r2SCAN+SOC predicts that rock-salt InN in Fm-3m has a unit-cell volume of 101.3 Å³ and a number of formula units Z of 4. HSE06 gives Cs2ZnSe2 (cesium zinc selenide) in Ibam a volume of the unit cell of 730.0 Å³ and a number of atoms in the cell of 20. MACE-MPA-0 (machine-learned potential) gives NbAuAl intermetallic in P63/mmc a cell volume V of 100.7 Å³ and a number of atoms in the cell of 6. PET-OMat-S (machine-learned potential) predicts that Al2Ga2PSb3 in Fmm2 has a unit cell volume of 880.0 Å³ and a number of formula units Z of 4. r2SCAN+rVV10 predicts that CuMgI3 (copper magnesium iodide) in C222 has a cell volume (20 atoms) of 679.8 Å³. r2SCAN predicts that Ga2Zn3MgP2N8 in P1 has a volume of the conventional unit cell of 171.2 Å³ and a number of atoms in the cell of 16. PBE predicts that KLiTa2O6 (potassium lithium tantalum oxide) in R3 has a volume of the conventional unit cell (hexagonal axes) of 386.8 Å³ and a number of atoms in the cell of 30. r2SCAN gives CaMg7Al5 intermetallic in Imm2 a unit cell volume of 544.2 Å³ and a number of formula units Z of 2. HSE06 predicts that Rh2MgIn in P4/mmm has a conventional cell volume of 62.04 Å³ and a number of atoms in the cell of 4. r2SCAN+D3(BJ) gives SrCaRuH6 (strontium calcium ruthenium hydride) in F-43m a unit cell volume of 397.2 Å³, a number of formula units Z of 4 and a volume per atom of 11.03 Å³. r2SCAN gives MoMn3B4 (molybdenum manganese boride) in Cmc21 a unit cell volume (Z = 4) of 290.2 Å³. PBE0 predicts that calcite-type FeBO3 in R-3c has a unit cell volume (hexagonal axes, Z = 6) of 268.2 Å³. r2SCAN+U predicts that MnCrO4H2 in P1 has a volume of the conventional unit cell of 64.24 Å³, a number of formula units Z of 1 and a volume per atom of 8.030 Å³. rigid-ion Morse (force field) gives post-perovskite ferric oxide a unit cell volume (20 atoms) of 179.2 Å³. PET-OMat-S (machine-learned potential) predicts that GeSi2 in Imma has a conventional cell volume of 256.7 Å³ and a number of formula units Z of 4. MACE-MPA-0+D3(BJ) (machine-learned potential) gives As4SeO7 in P-1 a unit cell volume (24 atoms) of 407.9 Å³.